First-principles data

lithium tetrathiophosphate (Li3PS4) (I-42m) by PBEsol -> volume of the unit cell 306.4 Å³, number of formula units Z 2, volume per atom 19.15 Å³
Cr7Ge (Im-3m) by r²SCAN -> volume of the unit cell 211.7 Å³, number of formula units Z 2
Al4SbPBi2 (I-4) by MACE-MPA-0 (machine-learned potential) -> volume of the unit cell 458.2 Å³, number of formula units Z 2
PbSnSe2 (R-3m) by PBE -> volume of the unit cell (hexagonal axes, 12 atoms) 346.2 Å³
In2TlAlSbAs3 (Cm) by MACE-MPA-0 (machine-learned potential) -> volume of the unit cell (Z = 2) 478.0 Å³
Ru2Pt (C2/c) by PBE -> volume of the unit cell 172.1 Å³, number of atoms in the cell 12
C2Si3 (Imma) by GFN1-xTB (tight binding) (remark: doubtful: it relaxed to a cell whose proportions differ from the given one's by over 8%) -> volume of the unit cell 269.9 Å³, number of formula units Z 4
MoPt2Cu (Pmmm) by EAM (force field) -> volume of the unit cell (4 atoms) 57.29 Å³
LiIrO2 (P-3m1) by LDA -> volume of the unit cell 39.85 Å³, number of formula units Z 1
MgRu2ZnSi2 (P-4m2) by r²SCAN -> volume of the unit cell 160.2 Å³, number of formula units Z 2
A15 V3Sn by MS2 -> volume of the unit cell (8 atoms) 119.5 Å³
Ge2S3 (P21/c) by r²SCAN -> volume of the unit cell 516.6 Å³, number of atoms in the cell 20, volume per atom 25.83 Å³
CaCu3Al2 (P6/mmm) by r²SCAN -> volume of the unit cell (18 atoms) 289.6 Å³
PtCuGa2 (P4/mmm) by PET-OMat-S (machine-learned potential) -> volume of the unit cell (4 atoms) 59.00 Å³, volume per atom 14.75 Å³
Ca2SbBr (P-6m2) by PBE -> volume of the unit cell (4 atoms) 154.8 Å³, volume per atom 38.69 Å³
Cu7AuIn4 (P2/m) by PBEsol -> volume of the unit cell 179.7 Å³, number of atoms in the cell 12
TiZnBi (I4/mmm) by r²SCAN -> volume of the unit cell (12 atoms) 245.2 Å³
BaHfSiCl (R3m) by PBE -> volume of the unit cell (hexagonal axes) 323.3 Å³, number of atoms in the cell 12, volume per atom 26.95 Å³
Hf2TlN (R3m) by MACE-MPA-0 (machine-learned potential) -> volume of the unit cell (hexagonal axes) 204.0 Å³, number of atoms in the cell 12
aluminium monoxycarbide (Al2CO) (Pmc21) by SCAN -> volume of the unit cell (8 atoms) 88.08 Å³
Pd2Cu2Ag3 (Cm) by r²SCAN -> volume of the unit cell 210.2 Å³, number of atoms in the cell 14
Co5Pt2 (C2/m) by MACE-MPA-0 (machine-learned potential) -> volume of the unit cell 174.6 Å³, number of formula units Z 2
C2Si (Imm2) by PBE -> volume of the unit cell (12 atoms) 106.3 Å³
SrCd2Sb2 (P-3m1) by SCAN -> volume of the unit cell 150.3 Å³, number of atoms in the cell 5, volume per atom 30.06 Å³
CO2 (Pa-3) by LDA -> volume of the unit cell (Z = 4) 148.6 Å³
SnGeO3 (R-3) by r²SCAN -> volume of the unit cell (hexagonal axes) 1503 Å³, number of atoms in the cell 90
RuNi3Cu4 (Cmm2) by BEEF-vdW (remark: doubtful) -> volume of the unit cell 193.3 Å³, number of atoms in the cell 16
cubic lead(II) zirconate by PBE -> volume of the unit cell 73.05 Å³, number of atoms in the cell 5
AuCuGa (P3m1) by MACE-MPA-0 (machine-learned potential) -> volume of the unit cell 46.57 Å³, number of atoms in the cell 3, volume per atom 15.52 Å³
PtAu2Sn4 (C2/m) by r²SCAN -> volume of the unit cell 323.4 Å³, number of atoms in the cell 14
CaF2 (Fm-3m) by RPBE -> volume of the unit cell (12 atoms) 176.1 Å³
In2Ga3N3As2 (R3m) by rev-vdW-DF2 -> volume of the unit cell (hexagonal axes, Z = 3) 539.6 Å³